Computed values

Compound	Space group	Functional	Result
GeSi7	P-4m2	Tersoff (force field)	unit-cell volume 162.7 Å³; number of formula units Z 1
K2VBr6	Fm-3m, no. 225	PBEsol	unit cell volume (Z = 4) 1049 Å³